{"compound": "F4PdZn", "space_group": "C2/c", "method": "r2SCAN", "stiffness coefficient c46 [GPa]": -0.3}
{"compound": "F6PdTa", "space_group": "C2/m", "method": "r2SCAN+rVV10", "stiffness coefficient c11 [GPa]": 24.5, "stiffness coefficient c12 [GPa]": 26.7, "stiffness coefficient c13 [GPa]": 17.9, "stiffness coefficient c22 [GPa]": 86.3, "stiffness coefficient c23 [GPa]": 37.9, "stiffness coefficient c33 [GPa]": 37.0}
{"compound": "CaF10Zr2", "space_group": "C2/c", "method": "r2SCAN", "stiffness coefficient c11 [GPa]": 88.2, "stiffness coefficient c12 [GPa]": 25.9, "stiffness coefficient c13 [GPa]": 55.1, "stiffness coefficient c22 [GPa]": 61.4, "stiffness coefficient c23 [GPa]": 36.2, "stiffness coefficient c33 [GPa]": 84.5}
{"compound": "In5RbS8", "space_group": "C2/m", "method": "r2SCAN", "stiffness coefficient c44 [GPa]": 16.8, "stiffness coefficient c55 [GPa]": 14.7, "stiffness coefficient c66 [GPa]": 5.8, "stiffness coefficient c15 [GPa]": -1.9, "stiffness coefficient c25 [GPa]": 2.1, "stiffness coefficient c35 [GPa]": 3.0}